Compound & Space group & Case & Theory & Remark & Result \\
\hline
elpasolite K2NaYF6 & - & - & DFT (r2SCAN) & - & shear modulus G 21 GPa; Young's modulus E 54 GPa \\
wurtzite MgTe & P63mc & - & G0W0 from r2SCAN & - & G₀W₀ valence-band complexity factor 1.0; single-shot GW effective mass of holes in the lightest direction 0.65 m0; G0W0 hole effective mass along the heaviest direction 1.23 m0; assured hole complexity factor (G0W0) 1.0; assured m*_DOS,h (G₀W₀) 0.95 m0 \\
Fe1 Hf1 Zn11 & C2/m, No. 12 & - & DFT (r2SCAN) & - & average Bader volume of Hf 16.4 Å³; average Bader volume of Fe 13.0 Å³; average Bader volume of Zn 14.3 Å³ \\
Li2 Se4 Sn1 Zr1 & P2/m, No. 10 & - & hybrid DFT (HSE06) & - & theoretical E_gap with SO coupling 0.00 eV \\
La1 Mg2 Ni1 Sr1 & P4/mmm, No. 123 & - & DFT (r2SCAN) & - & reflectance at 450 nm 49 %; reflectance at 550 nm 48 %; reflectance at 633 nm 51 %; reflectance at 650 nm 51 % \\
BaBiGaO4 & P21/m & - & DFT (r2SCAN) & - & shear modulus G 17.8 GPa; Young's modulus E 46.9 GPa; Poisson's ratio σ 0.31; density 6.30 g/cm³; bulk modulus of elasticity 38.2 GPa; Ranganathan–Ostoja-Starzewski anisotropy index 1.3 \\
MgCN2 (magnesium cyanamide) & R-3m, No. 166 & holes in the valence band & HSE06 + spin-orbit coupling & - & 900 K Seebeck coefficient when doped to 1e+18 carriers per cubic centimeter 786 μV K⁻¹; 900 K Seebeck coefficient when doped to 1e+19 carriers per cubic centimeter 588 μV K⁻¹; 900 K Seebeck coefficient when doped to 1e+20 carriers per cubic centimeter 390 μV K⁻¹; 900 K Seebeck coefficient when doped to 1e+21 carriers per cubic centimeter 202 μV K⁻¹ \\
Ge1 Pd5 Sn1 & P4/mmm, No. 123 & - & hybrid DFT (HSE06) & - & theoretical E_gap with SO coupling 0.00 eV \\
delafossite CuInO2 & R-3m & - & DFT (r2SCAN) & - & fixed-lattice dE_VBM/dT at room temperature 0.11 meV/K; fixed-lattice zero-point renormalisation of the valence band edge 117 meV; phonon-induced shift of the valence band top at room temperature in a fixed cell 139 meV \\
Ga5 Hf1 La3 O14 & P321, No. 150 & - & DFT (r2SCAN) & - & atomic volume 13.4 Å³ per atom \\
Au1 Bi1 O2 & C2/c, No. 15 & - & DFT (r2SCAN) & - & density 9.43 g/cm³; E_coh 3.57 eV atom⁻¹ \\
amorphous zirconium-aluminum-oxygen (18.2 at.% Zr, 18.2 at.% Al and 63.6 at.% O) & - & C at an interstitial site, mean over sites & hybrid DFT (HSE06) & this method failed its lab check; a learned potential made the glass & effective correlation energy U for charge state +3 -1.54 eV; effective correlation energy U for charge state +2 1.45 eV; effective correlation energy U for charge state +1 -0.16 eV; effective correlation energy U for charge state 0 0.29 eV; effective correlation energy U for charge state -1 -0.14 eV; effective correlation energy U for charge state -2 1.02 eV \\
Cs2 F6 Li1 Mo1 & Fm-3m, No. 225 & - & r2SCAN+U & - & formation enthalpy -3.01 eV atom⁻¹ \\
Co1 F5 La1 & C2/c, No. 15 & - & r2SCAN+U & without LO-TO splitting & highest phonon wavenumber at q = 0 (without LO–TO splitting) 511 1/cm \\
Au2 In1 S1 Sc1 Se3 & P1, No. 1 & - & DFT-PBEsol & - & frequency of the lowest Γ-point optical mode (negative values denote imaginary frequencies) 39.14 1/cm \\
B2 Ce5 N6 & C2/m, No. 12 & - & DFT (r2SCAN) & - & formation enthalpy -1.60 eV atom⁻¹ \\